DFT results

Calculations on K₄Y₃ThS₈ in R-3m with r2SCAN+rVV10 yield a volume-normalized absorption cross section of a small nanosphere in water (400–700 nm) of 0.67 μm²/μm³ and a volume-normalized absorption cross section of a small nanosphere in water (700–1350 nm) of 2.9 μm²/μm³.

With r2SCAN, we obtain for Nb₂RuSi₂ in P4/mbm a volume-normalized absorption cross section of a small nanosphere in water (400–700 nm) of 7.7 μm²/μm³ and a volume-normalized absorption cross section of a small nanosphere in water (700–1350 nm) of 3.2 μm²/μm³.

With r2SCAN, we obtain for LaMn2C2 in I4/mmm a volume-normalized absorption cross section of a small nanosphere in water (400–700 nm) of 19 μm²/μm³ and a volume-normalized absorption cross section of a small nanosphere in water (700–1350 nm) of 6.2 μm²/μm³.

With r2SCAN, we obtain for MgAg2Au in P4/mmm a volume-normalized absorption cross section of a small nanosphere in water (400–700 nm) of 31 μm²/μm³ and a volume-normalized absorption cross section of a small nanosphere in water (700–1350 nm) of 1.7 μm²/μm³.

Calculations on Au₆ZnIn in Fmmm with r2SCAN yield a volume-normalized absorption cross section of a small nanosphere in water (400–700 nm) of 28 μm²/μm³ and a volume-normalized absorption cross section of a small nanosphere in water (700–1350 nm) of 1.4 μm²/μm³.